DFT results

According to r2SCAN meta-GGA, a neutral Se monovacancy (V_Se) (site 8 of 9) in triclinic Hf4TaSSe9 in P1 (cell size N_atoms = 30) has an average DOS within approximately ±0.4 eV of the Fermi level of 0.157 states/eV per atom.
According to r2SCAN meta-GGA, MoMnRhSi in F-43m has an avg. Bader charge (Mo) of 0.21 e, an avg. Bader charge (Mn) of 0.60 e, an avg. Bader charge (Rh) of -0.88 e and an avg. Bader charge (Si) of 0.07 e.
At the HSE06 hybrid DFT level, the Ti-F pair (Ti_Zr–F_i) in monoclinic ZrO2 (remark: Ti_Zr–F_i(+1) can rearrange into a lower defect; Ti_Zr–F_i(+1) is lower with its parts further apart; the host may rearrange around Ti_Zr–F_i(+1); a lower state of Ti_Zr–F_i(+1) may be missing; Ti_Zr–F_i can rearrange into a lower defect; the host may rearrange around Ti_Zr(+2); F_i(+1) can rearrange into a lower defect; F_i can rearrange into a lower defect) shows a pairing energy for Fermi level at the host's own trapped hole's level (positive if bound) of -0.10 eV.
At the r2SCAN+rVV10 level, monolayer SnSe2 stacked on monolayer BiTeCl shows a binding energy per unit area of 10.21 meV/Å^2, a vertical distance between the layers of 3.405 angstrom and an interface dipole barrier of 0.011 eV.
At the HSE06 hybrid DFT level, rhombohedral K2Mg(CO3)2 in R-3m shows a C33 of 54.9 GPa, a C44 of 13.3 GPa and a C66 of 55.0 GPa.
According to r2SCAN+rVV10, orthorhombic Ga4BiAs3 in Amm2 (at 300 kelvin) (remark: metallic, and in good metals electrons carry most of the heat; the lattice part leaves out scattering by electrons, so may be too high) has a lattice thermal conductivity κ_L of 14 W/m-K, a κ_lat without phonon-isotope scattering of 14 W/m-K, a lattice thermal conductivity at a crystallite size of 100 nm of 7.3 W/m-K, a lattice thermal diffusivity of 8.8 mm²/s, a constant-volume volumetric heat capacity ρc_v of 1.58 MJ/(m³ K) and a heat-capacity-weighted anharmonic linewidth-to-frequency ratio in percent of 0.65.
According to r2SCAN meta-GGA, tetragonal Au in I4/mmm has a smallest gold–gold separation d_min of 2.87 angstrom.
At the r2SCAN meta-GGA level, orthorhombic Pr2HfS5 in Pnma shows a G-modulus of 42.9 GPa, an E of 110 GPa, a Poisson's ratio ν of 0.28, a density ρ of 5.93 g/cm^3, a bulk modulus −V(∂P/∂V) of 79.1 GPa and a universal anisotropic index of 0.58.
According to r2SCAN with HSE06 band edges, Co replacing In (Co_In) in rhombohedral ZnInGaO4 in R3m has a photoluminescence linewidth at 300 K for recombination of a conduction-band electron with the defect in charge state +1 of 0.49 eV.
According to r2SCAN+rVV10, Co4Ni4AsP3 in I4mm (remark: doubtful: the average over energy may be far from the value at the Fermi level itself, and can even change the other way) has an average DOS within approximately ±0.4 eV of the Fermi level of 0.352 states/eV per atom.
At the r2SCAN meta-GGA level, monoclinic RhAu5 in Cm shows a formation enthalpy of 0.09 eV atom⁻¹.
According to dielectric-dependent PBE0, amorphous Al0.8Y0.2O1.5 on GaN (remark: a learned potential made the glass) has a calculated insulator band gap of 6.893 eV.